Computed values

| formula | space group | functional | result |
|---|---|---|---|
| KHS$_{3}$ | P2$_{1}$, #4 | r2SCAN | E above hull 28 meV/atom; atomization energy per atom 2.93 eV per atom; density ρ 1.96 g cm⁻³ |
| BaB$_{2}$Se$_{6}$ | Cmce, #64 | r2SCAN | E above hull 4 meV/atom; atomization energy per atom 3.98 eV per atom; density ρ 4.55 g cm⁻³ |
| C$_{4}$H$_{14}$F$_{5}$N$_{2}$Sc | Ibam, #72 | r2SCAN+rVV10 | E above hull 45 meV/atom; atomization energy per atom 4.28 eV per atom; density ρ 1.81 g cm⁻³ |
| C$_{32}$H$_{34}$Cl$_{4}$O$_{6}$W$_{2}$ | P$\bar{1}$, #2 | r2SCAN+rVV10 | E above hull 262 meV/atom; atomization energy per atom 4.86 eV per atom; density ρ 2.01 g cm⁻³; formation energy E$_{f}$ calculated with spin–orbit coupling (SOC) -0.178 eV per atom |